Calculations on La4Bi2O9 (No. 1) with DFT-r2SCAN yield a static permittivity of 17.9.

Calculations on Y2LuAlS6 (No. 146) (lattice fixed to that of Y2ScAlS6) with DFT-PBEsol yield a static permittivity of 16.2.